Calculated properties

Ni<sub>7</sub>GaAs<sub>2</sub>Te<sub>2</sub> (I4/mmm) was studied in r2SCAN, where its electric field gradient V<sub>zz</sub> at Ga equals -0.91 ×10²¹ V/m², its EFG asymmetry (Ga) equals 0.00, its abs(C<sub>Q</sub>) for Ga equals 3.75 MHz, its highest nuclear quadrupole resonance frequency of gallium equals 1.88 MHz, its electric field gradient V<sub>zz</sub> at As equals -6.17 ×10²¹ V/m² and its EFG asymmetry (As) equals 0.00.
Zr5Ru6In (Immm) was studied in r2SCAN, where its electric field gradient V<sub>zz</sub> at In equals -1.01 ×10²¹ V/m², its EFG asymmetry (In) equals 0.42, its abs(C<sub>Q</sub>) for In equals 18.8 MHz and its highest nuclear quadrupole resonance frequency of indium equals 3.09 MHz.
U(PO<sub>4</sub>)F<sub>2</sub> (Pmmn) was studied in r²SCAN+rVV10, where its electric field gradient V<sub>zz</sub> at P equals -1.22 ×10²¹ V/m², its EFG asymmetry (P) equals 0.49, its electric field gradient V<sub>zz</sub> at F equals 3.22 ×10²¹ V/m² and its EFG asymmetry (F) equals 0.24.
Within r2SCAN, Y<sub>12</sub>Co<sub>6</sub>Al (Im-3) is found to have an electric field gradient V<sub>zz</sub> at Y of 3.89 ×10²¹ V/m², an EFG asymmetry (Y) of 0.97, an electric field gradient V<sub>zz</sub> at Co of -4.85 ×10²¹ V/m², an EFG asymmetry (Co) of 0.94, an abs(C<sub>Q</sub>) for Co of 49.3 MHz and a highest nuclear quadrupole resonance frequency of cobalt of 9.57 MHz.
Within r2SCAN, Mg<sub>14</sub>ZnGa (Amm2) is found to have an electric field gradient V<sub>zz</sub> at Zn of 1.65 ×10²¹ V/m², an EFG asymmetry (Zn) of 0.44, an abs(C<sub>Q</sub>) for Zn of 4.88 MHz, a highest nuclear quadrupole resonance frequency of zinc of 1.41 MHz, an electric field gradient V<sub>zz</sub> at Ga of 2.94 ×10²¹ V/m² and an EFG asymmetry (Ga) of 0.30.
CuNi<sub>2</sub>TeO<sub>6</sub> (P1) was studied in r²SCAN+U, where its electric field gradient V<sub>zz</sub> at Cu equals -23.7 ×10²¹ V/m², its EFG asymmetry (Cu) equals 0.23, its abs(C<sub>Q</sub>) for Cu equals 126 MHz, its highest nuclear quadrupole resonance frequency of copper equals 63.5 MHz, its electric field gradient V<sub>zz</sub> at Te equals -7.10 ×10²¹ V/m² and its EFG asymmetry (Te) equals 0.09.
Within r²SCAN+U, MnSnRuO<sub>6</sub> (P4<sub>2</sub>nm) is found to have an electric field gradient V<sub>zz</sub> at Mn of -2.98 ×10²¹ V/m², an EFG asymmetry (Mn) of 0.79, an abs(C<sub>Q</sub>) for Mn of 23.7 MHz, a highest nuclear quadrupole resonance frequency of manganese of 6.50 MHz, an electric field gradient V<sub>zz</sub> at Sn of -5.23 ×10²¹ V/m² and an EFG asymmetry (Sn) of 0.96.
Within r2SCAN, Pd<sub>5</sub>AlP (P4/mmm) is found to have an electric field gradient V<sub>zz</sub> at Al of -0.16 ×10²¹ V/m², an EFG asymmetry (Al) of 0.00, an abs(C<sub>Q</sub>) for Al of 0.573 MHz, a highest nuclear quadrupole resonance frequency of aluminum of 0.172 MHz, an electric field gradient V<sub>zz</sub> at P of 0.22 ×10²¹ V/m² and an EFG asymmetry (P) of 0.00.
HfTi<sub>2</sub> (P-62m) was studied in r2SCAN, where its electric field gradient V<sub>zz</sub> at Hf equals 12.3 ×10²¹ V/m², its EFG asymmetry (Hf) equals 0.00, its abs(C<sub>Q</sub>) for Hf equals 1000 MHz and its highest nuclear quadrupole resonance frequency of hafnium equals 214 MHz.
Within r2SCAN, Cu<sub>3</sub>SnS<sub>4</sub> (P-43m) is found to have an electric field gradient V<sub>zz</sub> at Cu of 0.84 ×10²¹ V/m², an EFG asymmetry (Cu) of 0.00, an abs(C<sub>Q</sub>) for Cu of 4.45 MHz, a highest nuclear quadrupole resonance frequency of copper of 2.22 MHz, an electric field gradient V<sub>zz</sub> at Sn of 0.00 ×10²¹ V/m² and an electric field gradient V<sub>zz</sub> at S of 10.8 ×10²¹ V/m².
Within r²SCAN+rVV10, (NH<sub>4</sub>)<sub>2</sub>C<sub>4</sub>O<sub>4</sub> (P2<sub>1</sub>/c) is found to have an electric field gradient V<sub>zz</sub> at N of 0.179 ×10²¹ V/m², an EFG asymmetry (N) of 0.99, an abs(C<sub>Q</sub>) for N of 0.089 MHz and a highest nuclear quadrupole resonance frequency of nitrogen of 0.088 MHz.
NaCeCdCl<sub>6</sub> (P-31c) was studied in r²SCAN+U, where its electric field gradient V<sub>zz</sub> at Na equals 0.03 ×10²¹ V/m², its EFG asymmetry (Na) equals 0.00, its abs(C<sub>Q</sub>) for Na equals 0.076 MHz, its highest nuclear quadrupole resonance frequency of sodium equals 0.038 MHz, its electric field gradient V<sub>zz</sub> at Cd equals 0.37 ×10²¹ V/m² and its EFG asymmetry (Cd) equals 0.00.
NbIr<sub>2</sub>Cu (I4/mmm) was studied in r2SCAN, where its electric field gradient V<sub>zz</sub> at Nb equals -3.99 ×10²¹ V/m², its EFG asymmetry (Nb) equals 0.00, its abs(C<sub>Q</sub>) for Nb equals 30.9 MHz, its highest nuclear quadrupole resonance frequency of niobium equals 5.15 MHz, its electric field gradient V<sub>zz</sub> at Cu equals -2.15 ×10²¹ V/m² and its EFG asymmetry (Cu) equals 0.00.
MgZr<sub>2</sub>Ni<sub>9</sub> (P4/mmm) was studied in r2SCAN, where its electric field gradient V<sub>zz</sub> at Mg equals -0.13 ×10²¹ V/m², its EFG asymmetry (Mg) equals 0.00, its abs(C<sub>Q</sub>) for Mg equals 0.643 MHz, its highest nuclear quadrupole resonance frequency of magnesium equals 0.193 MHz, its electric field gradient V<sub>zz</sub> at Zr equals 0.31 ×10²¹ V/m² and its EFG asymmetry (Zr) equals 0.00.
In<sub>3</sub>SbTe<sub>6</sub> (P2<sub>1</sub>/m) was studied in r²SCAN+rVV10, where its electric field gradient V<sub>zz</sub> at Sb equals -16.4 ×10²¹ V/m², its EFG asymmetry (Sb) equals 0.06, its abs(C<sub>Q</sub>) for Sb equals 216 MHz and its highest nuclear quadrupole resonance frequency of antimony equals 64.6 MHz.
Within r2SCAN, SrCaRu<sub>2</sub>Si<sub>2</sub> (P4mm) is found to have an electric field gradient V<sub>zz</sub> at Sr of -3.78 ×10²¹ V/m², an EFG asymmetry (Sr) of 0.00, an abs(C<sub>Q</sub>) for Sr of 27.9 MHz, a highest nuclear quadrupole resonance frequency of strontium of 4.64 MHz, an electric field gradient V<sub>zz</sub> at Ca of -0.56 ×10²¹ V/m² and an EFG asymmetry (Ca) of 0.00.